Simulation summary

| Crystal | Symmetry | Case | Functional | Result | experiment |
|---|---|---|---|---|---|
| CsHo3Te5 | #62 | - | r²SCAN+rVV10 | electrons per atom (filled shells, Cs 5p) 6.0; band centre from the valence band top (filled shells, Cs 5p) -8.72 eV; electrons per atom (filled shells, Ho 5d) 1.9; electrons per atom (filled shells, Te 5s) 1.7; band centre from the valence band top (filled shells, Te 5s) -10.43 eV; electrons per atom (filled shells, Te 5p) 4.7 | - |
| LiNiSnO4 | Imma | - | r²SCAN+U | magnetisation 0.15 T | - |
| BaPt2Zn4 | #136 | (100) surface plane, 11.8 Å thick film | r²SCAN-L | density of states within about 0.2 eV of the Fermi level 0.348 states/eV per atom | - |
| lithium indium telluride (LiInTe2) | #33 | - | r²SCAN+rVV10 | energy above hull 0.0 meV/atom; cohesive energy 3.06 eV/atom; density 4.77 g/cm³; formation energy with spin-orbit coupling -0.738 eV/atom | LiInTe2 (tetragonal, I-42d): density = 4.87 g/cm³ |
| Li2HgI4 | P-42m | - | GGA-PBEsol | static dielectric constant 7.3 | - |
| Co2CuIn2 | #139 | -2.4% strain applied along the [100] axis | r²SCAN | density of states within about 0.2 eV of the Fermi level 0.638 states/eV per atom; spin polarisation near the Fermi level -65.68 %; largest spin moment on one atom 1.767 μB | - |
| YPtCuGe2 | I-4m2 | - | r²SCAN | nearest neighbours (Ge–Ge) 2.43 Å; nearest neighbours (Cu–Ge) 2.47 Å; nearest neighbours (Pt–Ge) 2.47 Å; nearest neighbours (Y–Ge) 3.16 Å | - |
| silver indium diselenide (AgInSe2) | #166 | - | r²SCAN | density of states within about 0.2 eV of the Fermi level 0.211 states/eV per atom; mean Fermi velocity 3.524 10⁵ m/s | - |
| filled skutterudite LaFe4Sb12 | - | - | MS2 | magnetic moment 0.06 μB per atom | - |
| DyTiO3Cl | #12 | at 300 kelvin | r²SCAN | median speed (heat carriers along the worst direction) 1.6 km/s; median lifetime (heat carriers along the worst direction) 12 ps | - |
| hexagonal lithium phosphide | #194 | vanadium on the Li site, crystallographic site 4f, x/a = 1/3, y/b = 2/3, z/c = 0.58 | r²SCAN with HSE06 band edges | emission width at 300 K (electron capture at charge +2) 0.37 eV | - |
| As8SeS5Te6 | #6 | - | r²SCAN+D3(BJ) | volume 25.3 Å³ per atom | - |